{"compound": "Y2FeIr4Si3", "space_group": "P-4m2, no. 115", "method": "r2SCAN", "remark": "metallic, and in good metals electrons carry most of the heat", "Pugh ratio (K/G)": 2.76, "vl [km s⁻¹]": 5.08, "transverse sound velocity [km s⁻¹]": 2.51, "mean acoustic wave velocity [km s⁻¹]": 2.82, "characteristic Debye temperature Θ [K]": 329, "κ_min [W/(m·K)]": 0.86}